DFT results

MoCoPd3P5 in P21; r2SCAN+rVV10; total magnetic moment 0.00 μB per formula unit
K3MnO4 in I-42m; r2SCAN meta-GGA (remark: other calculations of this phase find no net moment); total magnetic moment 2.0 μB per formula unit
NaCl-type CaSe; r2SCAN meta-GGA; total magnetic moment 0.00 μB per formula unit
KTh2V3O12 in I41/a; r2SCAN meta-GGA; total magnetic moment 0.00 μB per formula unit